Computed values

CdBeTe₂ (Pna2₁, #33) was studied in r²SCAN+rVV10, where its unit-cell volume (16 atoms) equals 444.3 Å³.

BaPdP (P6₃/mmc, #194) was studied in GGA-PBEsol, where its unit cell volume equals 141.0 Å³ and its number of atoms in the cell equals 6.

Mg8MoSn7Sb16 (P-4) was studied in r²SCAN+rVV10, where its unit cell volume (32 atoms) equals 1087 Å³.

V₂W₂S₇Se (Pm, #6) was studied in PBE+D3(BJ), where its volume of the conventional unit cell equals 206.5 Å³, its number of formula units Z equals 1 and its volume per atom equals 17.21 Å³.

GaS (R3m) was studied in LDA, where its unit cell volume (hexagonal axes, 12 atoms) equals 249.2 Å³.

TaWMo₂ (Cmmm, #65) was studied in GGA-PBEsol, where its conventional cell volume equals 127.4 Å³ and its number of formula units Z equals 2.

Within r²SCAN, Zn₄Be₃Si₃O₁₂ (P-43n, #218) is found to have a unit cell volume (Z = 2) of 483.1 Å³.

Within PET-OMat-S (machine-learned potential), ScInN₂ (P4/mmm, #123) is found to have a conventional cell volume of 49.31 Å³ and a number of formula units Z of 1.

FeCo6NiPd (Cm) was studied in GGA-PBEsol, where its unit cell volume equals 198.3 Å³ and its number of atoms in the cell equals 18.

Within PET-OMat-S (machine-learned potential), beta-MoNi₄ is found to have a volume of the conventional unit cell of 116.2 Å³, a number of atoms in the cell of 10 and a volume per atom of 11.62 Å³.

Within GGA-PBE, RhCu4Zn (Cmmm) is found to have a unit cell volume of 151.8 Å³ and a number of atoms in the cell of 12.

Within r²SCAN, ZrW₂B₄ (Immm, #71) is found to have a volume of the conventional unit cell (14 atoms) of 143.4 Å³.